Computed values

According to r2SCAN with spin–orbit coupling, Ba4OF6 (P6_3mc) has a valence spin splitting of 0.00 meV and a conduction spin splitting of 0.00 meV.